DFT results

## ZnBeTe2 (Pmn2_1), Be self-interstitial (Be(i))
r²SCAN+rVV10 with HSE06 band edges results
remark: further charges may be stable
transition level (0/2-) above E_v: 2.18 eV
transition level (0/2-) below E_c: 0.39 eV